Calculated properties

Sb2SeTe2 in R3m; PET-OMat-S+D3(BJ) (machine-learned potential); volume of the unit cell (hexagonal axes) 447.2 Å³; number of formula units Z 3; volume per atom 29.82 Å³
body-centered cubic K; GGA-PBEsol; volume of the unit cell 141.7 Å³; number of atoms in the cell 2
MnO2 in Fd-3m; r2SCAN+rVV10 (remark: not the ground state); volume of the unit cell (48 atoms) 511.6 Å³
Cu9O8 in Pmmm; r²SCAN; volume of the unit cell 185.5 Å³; number of formula units Z 1